DFT results

With r2SCAN+rVV10, we obtain for SnBi₈Se (#79) an average C_abs/V of a small sphere in water (λ = 400–700 nm) of 7.2 μm² per μm³.